formula & theory & remark & result \\
\hline
amorphous Si60B40 oxynitride with 48% N & r2SCAN with HSE06's shift & a learned potential made the glass & computed Tauc gap 4.93 eV; refractive index at 633 nm 1.714 \\
amorphous Sb49Se38Ge13 & r2SCAN with HSE06's shift & a learned potential made the glass; this method failed a lab check: Tauc gap, between like materials & computed Tauc gap 0.503 eV \\
amorphous Se69Ge31 & r2SCAN with HSE06's shift & a learned potential made the glass; this method failed a lab check: Tauc gap, between like materials & computed Tauc gap 1.560 eV \\
amorphous ZrO2-HfO2-Ta2O5 (29.4 mol% HfO2 and 13 mol% Ta2O5, balance ZrO2) & r2SCAN with HSE06's shift & a learned potential made the glass & computed Tauc gap 4.866 eV; refractive index at 633 nm 2.172 \\
amorphous Hf65Mg35 oxide & r2SCAN with HSE06's shift & a learned potential made the glass & computed Tauc gap 5.566 eV; refractive index at 633 nm 1.967 \\
amorphous B2O3-Al2O3-CaO (33.3 mol% CaO and 21.7 mol% Al2O3, balance B2O3) & r2SCAN with HSE06's shift & a learned potential made the glass & computed Tauc gap 6.869 eV; refractive index at 633 nm 1.584 \\
amorphous Al0.91Y0.09O1.5 & r2SCAN with HSE06's shift & a learned potential made the glass & computed Tauc gap 5.769 eV; refractive index at 633 nm 1.705 \\
amorphous B2O3-Al2O3-P2O5-SiO2 (26.6 mol% Al2O3, 16.5 mol% SiO2 and 12.8 mol% P2O5, balance B2O3) & r2SCAN with HSE06's shift & a learned potential made the glass & computed Tauc gap 7.391 eV; refractive index at 633 nm 1.492 \\
amorphous Ge0.68Ti0.22Si0.1O2 & r2SCAN with HSE06's shift & a learned potential made the glass & computed Tauc gap 4.901 eV; refractive index at 633 nm 1.714 \\
amorphous Si88Y12 oxynitride with 79% N & r2SCAN with HSE06's shift & a learned potential made the glass & computed Tauc gap 4.52 eV; refractive index at 633 nm 1.993 \\
amorphous Sb59Se41 & r2SCAN with HSE06's shift & a learned potential made the glass; this method failed a lab check: Tauc gap, between like materials & computed Tauc gap 0.526 eV \\
amorphous HfO2-Al2O3-SiO2 (28.6 mol% SiO2 and 19 mol% Al2O3, balance HfO2) & r2SCAN with HSE06's shift & a learned potential made the glass & computed Tauc gap 5.948 eV; refractive index at 633 nm 1.812 \\